La3PdSn3Ge2 (P-62m) / r2SCAN / formation energy per atom: -0.8 eV per atom
U2NiZnSn2 (P-6m2) / AM05 (remark: doubtful: it includes the strain energy of another functional's geometry) / formation energy per atom: 0.0 eV per atom
Ta5Ni8 (R-3m) / r2SCAN / formation energy per atom: -0.2 eV per atom
SeP2O6F2 (P-3) / LDA (remark: doubtful: it includes the strain energy of another functional's geometry) / formation energy per atom: -2.1 eV per atom
La2YNi2 (Cmmm) / r2SCAN / formation energy per atom: -0.2 eV per atom
Ti4MoCu (P4/mmm) / r2SCAN / formation energy per atom: 0.0 eV per atom
Mn7Sb(PO4)12 (P1) / r2SCAN+U / formation energy per atom: -2.1 eV per atom
Ba4Se (Pm-3m) / r2SCAN+rVV10 / formation energy per atom: -0.8 eV per atom
AcInTe2 (I41/amd) / rev-vdW-DF2 / formation energy per atom: -1.0 eV per atom
Pt3Cu6Ge (Cmmm) / r2SCAN+rVV10 / formation energy per atom: -0.2 eV per atom
CuInSnGeAs4 (I-4) / r2SCAN / formation energy per atom: -0.2 eV per atom
Mo2BGe (P6_3/mmc) / SG4 / formation energy per atom: -0.3 eV per atom